{"compound": "cesium lead triiodide", "space_group": "Cmcm", "method": "r2SCAN+rVV10", "unit cell volume (Z = 4) [Å³]": 898.6}
{"compound": "TaWN2", "space_group": "P-6m2", "method": "DFT (PBEsol)", "unit cell volume (4 atoms) [Å³]": 41.32}
{"compound": "CsGe₂Ir₅Sc", "space_group": "P4/mmm", "method": "DFT (r2SCAN)", "volume of the unit cell [Å³]": 183.2, "number of atoms in the cell": 9}
{"compound": "CdSeSnTe", "space_group": "P3m1", "method": "r2SCAN+D3(BJ)", "unit cell volume [Å³]": 260.2, "number of atoms in the cell": 8}
{"compound": "NaKBr2", "space_group": "Fm-3m", "method": "DFT (r2SCAN)", "volume of the conventional unit cell [Å³]": 456.3, "number of formula units Z": 4, "volume per atom [Å³]": 28.52}
{"compound": "Hg₄MgS₈Zn₃", "space_group": "P3m1", "method": "PET-MAD-S 1.6 (machine-learned potential)", "unit-cell volume (16 atoms) [Å³]": 369.4}
{"compound": "AlN", "space_group": "Fm-3m", "method": "MEAM (force field)", "unit cell volume [Å³]": 68.48, "number of atoms in the cell": 8, "volume per atom [Å³]": 8.560}
{"compound": "Al₃Be₃C₃N", "space_group": "R3m", "method": "DFT (r2SCAN)", "unit cell volume (hexagonal axes, Z = 3) [Å³]": 275.4}
{"compound": "cubic boron arsenide", "space_group": "F-43m", "method": "r2SCANh", "cell volume [Å³]": 108.8, "number of formula units Z": 4}
{"compound": "CuMn₄Pd₃", "space_group": "P4/mmm", "method": "DFT (PBEsol)", "remark": "not the ground state", "unit cell volume (Z = 1) [Å³]": 111.7}
{"compound": "Np₂O₂Sb", "space_group": "I4/mmm", "method": "DFT (PBE)", "volume of the unit cell [Å³]": 188.1, "number of atoms in the cell": 10}
{"compound": "HfV3N4", "space_group": "Pmm2", "method": "DFT (r2SCAN)", "volume of the unit cell [Å³]": 74.41, "number of atoms in the cell": 8}